Simulation summary

With HSE06 with spin–orbit coupling, we obtain for free carriers (electrons) in ZrGeTeSe$_3$ (Cmc2$_1$) a thermoelectric power (TEP) at 300 K with doping of 1e+18 per cubic centimetre of -479 μV K⁻¹, a thermoelectric power (TEP) at 300 K with doping of 1e+19 per cubic centimetre of -284 μV K⁻¹, a thermoelectric power (TEP) at 300 K with doping of 1e+20 per cubic centimetre of -123 μV K⁻¹ and a thermoelectric power (TEP) at 300 K with doping of 1e+21 per cubic centimetre of -30 μV K⁻¹.
Calculations on free carriers (electrons) in PtGeS$_3$ (C2/m) with r2SCAN with spin–orbit coupling yield a thermoelectric power (TEP) at 300 K with doping of 1e+18 per cubic centimetre of -371 μV K⁻¹, a thermoelectric power (TEP) at 300 K with doping of 1e+19 per cubic centimetre of -184 μV K⁻¹, a thermoelectric power (TEP) at 300 K with doping of 1e+20 per cubic centimetre of -55 μV K⁻¹ and a thermoelectric power (TEP) at 300 K with doping of 1e+21 per cubic centimetre of -53 μV K⁻¹.
Calculations on free carriers (electrons) in SrCaAs$_2$O$_7$ (P$\bar{1}$) with HSE06 with spin–orbit coupling yield a thermoelectric power (TEP) at 300 K with doping of 1e+18 per cubic centimetre of -398 μV K⁻¹, a thermoelectric power (TEP) at 300 K with doping of 1e+19 per cubic centimetre of -208 μV K⁻¹ and a thermoelectric power (TEP) at 300 K with doping of 1e+20 per cubic centimetre of -65 μV K⁻¹.
With HSE06 with spin–orbit coupling, we obtain for p-type transport in YBiS$_3$ (P2$_1$/m) a thermoelectric power (TEP) at 300 K with doping of 1e+18 per cubic centimetre of 473 μV K⁻¹, a thermoelectric power (TEP) at 300 K with doping of 1e+19 per cubic centimetre of 277 μV K⁻¹, a thermoelectric power (TEP) at 300 K with doping of 1e+20 per cubic centimetre of 103 μV K⁻¹ and a thermoelectric power (TEP) at 300 K with doping of 1e+21 per cubic centimetre of 29 μV K⁻¹.
Calculations on free carriers (electrons) in Li$_3$AlN$_2$ (Ia$\bar{3}$) with r2SCAN with spin–orbit coupling yield a thermoelectric power (TEP) at 300 K with doping of 1e+18 per cubic centimetre of -468 μV K⁻¹, a thermoelectric power (TEP) at 300 K with doping of 1e+19 per cubic centimetre of -275 μV K⁻¹, a thermoelectric power (TEP) at 300 K with doping of 1e+20 per cubic centimetre of -108 μV K⁻¹ and a thermoelectric power (TEP) at 300 K with doping of 1e+21 per cubic centimetre of -27 μV K⁻¹.
Calculations on free carriers (electrons) in ZnSnO$_2$ (C2/m) with HSE06 with spin–orbit coupling yield a thermoelectric power (TEP) at 300 K with doping of 1e+18 per cubic centimetre of -473 μV K⁻¹, a thermoelectric power (TEP) at 300 K with doping of 1e+19 per cubic centimetre of -278 μV K⁻¹ and a thermoelectric power (TEP) at 300 K with doping of 1e+20 per cubic centimetre of -106 μV K⁻¹.
Calculations on electrons in Mg2Si2As3P (C2) with r2SCAN with spin–orbit coupling yield a thermoelectric power (TEP) at 300 K with doping of 1e+18 per cubic centimetre of -360 μV K⁻¹, a thermoelectric power (TEP) at 300 K with doping of 1e+19 per cubic centimetre of -174 μV K⁻¹ and a thermoelectric power (TEP) at 300 K with doping of 1e+20 per cubic centimetre of -61 μV K⁻¹.
With r2SCAN with spin–orbit coupling, we obtain for p-type transport in K$_2$HfF$_6$ (C2/c) (remark: The holes are so heavy that they may hop rather than move in bands, which the calculation assumes) a thermoelectric power (TEP) at 300 K with doping of 1e+18 per cubic centimetre of 797 μV K⁻¹, a thermoelectric power (TEP) at 300 K with doping of 1e+19 per cubic centimetre of 599 μV K⁻¹, a thermoelectric power (TEP) at 300 K with doping of 1e+20 per cubic centimetre of 400 μV K⁻¹ and a thermoelectric power (TEP) at 300 K with doping of 1e+21 per cubic centimetre of 200 μV K⁻¹.
With r2SCAN with spin–orbit coupling, we obtain for free carriers (electrons) in GaSi$_3$C$_3$N (Pm) a thermoelectric power (TEP) at 300 K with doping of 1e+18 per cubic centimetre of -442 μV K⁻¹, a thermoelectric power (TEP) at 300 K with doping of 1e+19 per cubic centimetre of -249 μV K⁻¹, a thermoelectric power (TEP) at 300 K with doping of 1e+20 per cubic centimetre of -90 μV K⁻¹ and a thermoelectric power (TEP) at 300 K with doping of 1e+21 per cubic centimetre of -35 μV K⁻¹.
With r2SCAN with spin–orbit coupling, we obtain for p-type transport in BaZnZr$_2$N$_4$ (Cmcm) (remark: The undoped crystal's own electrons and holes change the coefficient by 10 μV/K or more up to 10¹⁹ per cm³ at 900 K, and the second set's often at heavier doping and lower temperature too. Those values hang on the gap, and on giving electrons and holes the same relaxation time. r2SCAN usually makes a gap too narrow. HSE06 gives these bands a gap of 1.49 eV) a thermoelectric power (TEP) at 300 K with doping of 1e+18 per cubic centimetre of 616 μV K⁻¹, a thermoelectric power (TEP) at 300 K with doping of 1e+19 per cubic centimetre of 419 μV K⁻¹, a thermoelectric power (TEP) at 300 K with doping of 1e+20 per cubic centimetre of 228 μV K⁻¹ and a thermoelectric power (TEP) at 300 K with doping of 1e+21 per cubic centimetre of 78 μV K⁻¹.
With HSE06 with spin–orbit coupling, we obtain for p-type transport in CaGaSn (P6$_3$/mmc) a thermoelectric power (TEP) at 300 K with doping of 1e+18 per cubic centimetre of -12 μV K⁻¹, a thermoelectric power (TEP) at 300 K with doping of 1e+19 per cubic centimetre of -12 μV K⁻¹, a thermoelectric power (TEP) at 300 K with doping of 1e+20 per cubic centimetre of -7 μV K⁻¹ and a thermoelectric power (TEP) at 300 K with doping of 1e+21 per cubic centimetre of 9 μV K⁻¹.
With HSE06 with spin–orbit coupling, we obtain for free carriers (electrons) in CaMg$_5$Bi$_4$ (P$\bar{3}$m1) a thermoelectric power (TEP) at 300 K with doping of 1e+18 per cubic centimetre of -66 μV K⁻¹, a thermoelectric power (TEP) at 300 K with doping of 1e+19 per cubic centimetre of -100 μV K⁻¹, a thermoelectric power (TEP) at 300 K with doping of 1e+20 per cubic centimetre of -116 μV K⁻¹ and a thermoelectric power (TEP) at 300 K with doping of 1e+21 per cubic centimetre of -16 μV K⁻¹.
With HSE06 with spin–orbit coupling, we obtain for free carriers (electrons) in BaSrAg$_2$S$_2$F$_2$ (P4mm) a thermoelectric power (TEP) at 300 K with doping of 1e+18 per cubic centimetre of -372 μV K⁻¹, a thermoelectric power (TEP) at 300 K with doping of 1e+19 per cubic centimetre of -185 μV K⁻¹ and a thermoelectric power (TEP) at 300 K with doping of 1e+20 per cubic centimetre of -56 μV K⁻¹.
With HSE06 with spin–orbit coupling, we obtain for holes in PbZrO3 (Imma) a thermoelectric power (TEP) at 300 K with doping of 1e+18 per cubic centimetre of 515 μV K⁻¹, a thermoelectric power (TEP) at 300 K with doping of 1e+19 per cubic centimetre of 319 μV K⁻¹, a thermoelectric power (TEP) at 300 K with doping of 1e+20 per cubic centimetre of 144 μV K⁻¹ and a thermoelectric power (TEP) at 300 K with doping of 1e+21 per cubic centimetre of 53 μV K⁻¹.
Calculations on free carriers (electrons) in CaAl2Si2-type BaMg$_2$As$_2$ with HSE06 with spin–orbit coupling yield a thermoelectric power (TEP) at 300 K with doping of 1e+18 per cubic centimetre of -517 μV K⁻¹, a thermoelectric power (TEP) at 300 K with doping of 1e+19 per cubic centimetre of -321 μV K⁻¹, a thermoelectric power (TEP) at 300 K with doping of 1e+20 per cubic centimetre of -142 μV K⁻¹ and a thermoelectric power (TEP) at 300 K with doping of 1e+21 per cubic centimetre of -38 μV K⁻¹.
With r2SCAN with spin–orbit coupling, we obtain for p-type transport in BaMoON$_2$ (C222$_1$) (remark: The undoped crystal's own electrons and holes change the coefficient by 10 μV/K or more up to 10¹⁸ per cm³ at 900 K, and the second set's often at heavier doping and lower temperature too. Those values hang on the gap, and on giving electrons and holes the same relaxation time. r2SCAN usually makes a gap too narrow. HSE06 gives these bands a gap of 1.85 eV) a thermoelectric power (TEP) at 300 K with doping of 1e+18 per cubic centimetre of 579 μV K⁻¹, a thermoelectric power (TEP) at 300 K with doping of 1e+19 per cubic centimetre of 385 μV K⁻¹, a thermoelectric power (TEP) at 300 K with doping of 1e+20 per cubic centimetre of 220 μV K⁻¹ and a thermoelectric power (TEP) at 300 K with doping of 1e+21 per cubic centimetre of 131 μV K⁻¹.